Computed values

formula & symmetry & theory & density [g/cm³] \\
\hline
PdGa₆Al & C2/m & r2SCAN & 6.51 \\